Task: estimate the HSE result for ZrSiGe$_2$ (space group Pmm2).
Answer: unit cell volume (8 atoms) 206.7 Å³ and volume per atom 25.83 Å³

Q: What does PET-OMat-S (machine-learned potential) give for Tl$_2$CSe$_3$ (space group C2/c) (remark: doubtful: it relaxed to a cell whose proportions differ from the given one's by over 8%)?
A: The unit cell volume (Z = 4) is 749.7 Å³.

Q: What does GGA-PBEsol give for ZrRhAuZn (space group I-4m2)?
A: The unit cell volume (Z = 2) is 127.7 Å³.

Q: What does r2SCAN+rVV10 give for Rh2Se3 (space group R-3m)?
A: The unit cell volume (hexagonal axes, 15 atoms) is 280.4 Å³.

Q: What does GGA-PBEsol give for ordered Cs$_{0.5}$Rb$_{0.5}$BrF (space group I4mm)?
A: The unit cell volume is 338.6 Å³, the number of atoms in the cell is 12 and the volume per atom is 28.21 Å³.

Task: estimate the r2SCANh result for Sr$_2$YNbO$_6$ (space group P2$_1$/c).
Answer: unit cell volume 280.0 Å³ and number of atoms in the cell 20

Task: estimate the r²SCAN result for Ti$_2$Fe$_3$Co$_2$ (space group Cm) (remark: doubtful).
Answer: unit cell volume (Z = 2) 177.5 Å³

Task: estimate the PET-MAD-S 1.6 (machine-learned potential) result for BaHgO$_2$ (space group R-3m).
Answer: unit cell volume (hexagonal axes) 286.2 Å³, number of atoms in the cell 12 and volume per atom 23.85 Å³

Q: What does r2SCAN+D4 give for GeH$_4$ (space group P2$_1$2$_1$2$_1$)?
A: The unit cell volume is 267.2 Å³ and the number of atoms in the cell is 20.

Q: What does vdW-DF3-opt1 give for PdAu$_2$ (space group C2/m)?
A: The unit cell volume is 196.7 Å³, the number of formula units Z is 4 and the volume per atom is 16.39 Å³.

Q: What does r²SCAN give for CoPd$_{12}$In$_3$ (space group P4/mmm)?
A: The unit cell volume is 248.6 Å³ and the number of atoms in the cell is 16.

Task: estimate the GGA-PBEsol result for Mn$_3$Sn (space group Fm-3m) (remark: not the ground state).
Answer: unit cell volume (16 atoms) 219.1 Å³

Q: What does r2SCAN+rVV10 give for MoPt2Se5Te (space group P3m1)?
A: The unit cell volume (9 atoms) is 201.3 Å³.

Q: What does MACE-MPA-0 (machine-learned potential) give for SrPbTi$_2$O$_6$ (space group I-42m)?
A: The unit cell volume (20 atoms) is 248.3 Å³ and the volume per atom is 12.42 Å³.

Q: What does r2SCAN+D3(BJ) give for ordered In$_{0.5}$Ga$_{0.5}$As$_{0.75}$P$_{0.25}$ (space group C2)?
A: The unit cell volume is 390.6 Å³ and the number of atoms in the cell is 16.

Task: estimate the GGA-PBEsol result for ZrMoSn$_2$S$_8$ (space group C2/m).
Answer: unit cell volume (Z = 2) 536.0 Å³